Simulation summary

Task: estimate the PBEsol+DMFT result for the (010) orthorhombic intermetallic MgZrNi2 surface [Amm2] (slab thickness = 6.7 Å).
Answer: electronic specific-heat coefficient γ 10.732 mJ/(mol K²)

Task: estimate the r²SCAN result for amorphous Ni50Y50 (remark: a learned potential made the glass).
Answer: phonon contribution to the entropy at 300 K 4.81 k_B per atom and zero-point vibrational energy (ZPVE) 23.9 meV per atom